Computed values

At the r²SCAN level, V2TaB6 [P6/mmm, hexagonal] shows a net moment per formula unit of 0.00 μB.

According to r²SCAN, Fe4GdB [P6/mmm, hexagonal] has a net moment per formula unit of 1.36 μB.